Calculated properties

We ran r2SCAN+rVV10 on Zn3Sb2P4 (Pna21) and found that its unit cell volume (36 atoms) is 816.8 Å³.
When La2RuN3 (Immm) is calculated with r²SCAN, the unit cell volume is 186.5 Å³ and the number of formula units Z is 2.
When alpha-Al2O3 is calculated with rigid-ion Morse (force field), the unit cell volume (hexagonal axes, 30 atoms) is 250.1 Å³ and the volume per atom is 8.337 Å³.
When triclinic Ge1 S7 V2 (P1, #1) is calculated with r2SCAN+rVV10, the unit cell volume (Z = 2) is 444.4 Å³ and the volume per atom is 22.22 Å³.
When monoclinic As1 P3 S12 Zr2 (Pm, #6) is calculated with r²SCAN, the unit cell volume is 455.5 Å³ and the number of atoms in the cell is 18.
When tetragonal Hg4 S1 Se1 Te2 (I-42m, #121) is calculated with HSE06, the unit cell volume (16 atoms) is 503.9 Å³ and the volume per atom is 31.50 Å³.
We ran r²SCAN on orthorhombic Ag8 Se6 Si1 (Pmn21, #31) and found that its unit cell volume is 663.0 Å³ and its number of atoms in the cell is 30.
When orthorhombic Cu3 Sc3 Zr2 (Immm, #71) is calculated with r²SCAN, the unit cell volume (16 atoms) is 299.0 Å³.